Simulation summary

crystal & space group & case & theory & remark & result \\
\hline
MgTiZr$_2$ & P4/mmm, #123 & - & r²SCAN & metallic, and in good metals electrons carry most of the heat & Wiedemann–Franz electronic thermal conductivity at 300 K 15 W/m-K; K/G 1.90; longitudinal wave speed c$_L$ 5.14 km/s; v$_t$ 2.86 km/s; mean acoustic wave velocity 3.19 km/s; Debye temperature 340 K; κ$_{min}$ 0.78 W/m-K \\
Mn$_{0.25}$Sn$_{0.75}$S & Pnma, #62 & randomly substituted solid solution & HSE06 & The cell didn't keep the structure that is given, since its atoms moved up to 1.4 Å from their sites, so its values are those of a distorted form & theoretical energy gap 1.42 eV \\
CrTi3S6 & R-3 & j: 0.2, double counting: fixed, bands: pbesol, kelvin: 600 & PBEsol+DMFT at 600 K with J = 0.2 eV and a fixed double counting & - & proportion of states on the magnetic ions at the poorer edge of the DMFT band gap, defined as 0 if the gap is absent or set by a broad band 0.00 % \\
C4H6N10 & P21/c & - & r²SCAN+rVV10 & - & elastic tensor component C$_{46}$ 17.2 GPa \\
IrMgNd$_4$(111) & F$\bar{4}$3m, #216 & outermost layer 3 Nd, subsurface Mg & r²SCAN & - & work function φ 2.78 eV \\
Ni$_3$Np$_2$Si$_5$ & Ibam, #72 & - & r²SCAN & - & imaginary part of the interband dielectric function averaged over 800–2500 nm 35.9; average 700–1350 nm optical absorption per particle volume for a small spherical nanoparticle in water 5.4 μm² per μm³; average 400–700 nm optical absorption per particle volume for a small spherical nanoparticle in water 13.0 μm² per μm³ \\
AgH$_4$K$_3$ & Imm2, #44 & - & r²SCAN & - & shortest Ag–H distance 1.77 angstrom; shortest K–H distance 2.48 angstrom \\
Ni$_2$Si$_2$Ti & I4/mmm, #139 & - & PBEsol & - & lowest optical phonon frequency at Γ (imaginary shown as negative) 173.0 cm^-1 \\
NbSe2Cl2 & P-1 & sheet, 1 layer & r²SCAN+D3(BJ) & - & cleaving energy 0.27 J/m^2 \\
VMoP2 & Imm2 & - & r²SCAN & - & Fermi-level density of states 0.50 per eV per atom \\
NiO$_5$Ti$_2$ & Cmcm, #63 & T/K = 300 & r²SCAN+U & - & a-axis phonon thermal conductivity κ$_{ph}$ 9.4 W/m-K; κ$_L$ along b 8.7 W/m-K; κ$_{lat}$ (c axis) 8.7 W/m-K \\
IrO$_{10}$Si$_4$ & P4/ncc, #130 & - & rVV10+U+SOC & - & electron effective mass m* 4.18 m0 \\